DFT results

InNbO4 (#15) was studied in MACE-MPA-0 (machine-learned potential), where its conventional cell volume equals 295.8 Å³, its number of formula units Z equals 4 and its volume per atom equals 12.33 Å³.
Ca3Al2Ti3O12 (#230) was studied in DFT (PBEsol), where its unit-cell volume equals 1854 Å³ and its number of formula units Z equals 8.
Within DFT (PBE), NiSiP2 (#2) is found to have a unit cell volume of 243.0 Å³ and a number of formula units Z of 4.
Ti2SnN (#166) was studied in rVV10, where its unit-cell volume (hexagonal axes, 12 atoms) equals 182.3 Å³.
NiCo3 (#47) was studied in DFT (r2SCAN), where its cell volume V (Z = 1) equals 42.84 Å³ and its volume per atom equals 10.71 Å³.
RbCuF6 (#148) was studied in DFT (r2SCAN), where its volume of the unit cell (hexagonal axes) equals 351.1 Å³ and its number of formula units Z equals 3.
YScO3 (#74) was studied in MACE-MPA-0 (machine-learned potential), where its unit cell volume equals 257.3 Å³ and its number of formula units Z equals 4.
Within MACE-MPA-0 (machine-learned potential), Li2BiSbO6 (#83) is found to have a unit cell volume (10 atoms) of 124.5 Å³.
Within MACE-MPA-0 (machine-learned potential), In5PBi2Sb2 (I-4m2) is found to have a unit-cell volume (20 atoms) of 702.5 Å³.
Within hybrid DFT (HSE06), Ce2Ru2Zn (#71) is found to have a unit cell volume (Z = 2) of 194.1 Å³ and a volume per atom of 19.41 Å³.
CaTi4Rh5 (#123) was studied in DFT (r2SCAN), where its volume of the conventional unit cell equals 158.7 Å³ and its number of formula units Z equals 1.
Ba2Bi3 (#71) was studied in DFT (r2SCAN), where its volume of the conventional unit cell equals 393.6 Å³, its number of formula units Z equals 2 and its volume per atom equals 39.36 Å³.